Ir(111) on WSi2(001) (molybdenum disilicide structure) was studied in r²SCAN+rVV10 (remark: this method failed its lab check), where its ideal work of separation (W_sep) equals 5.00 J/m², its work of adhesion (capped at twice the metal surface energy) equals 5.00 J/m² and its Young–Dupré contact angle equals 44 °.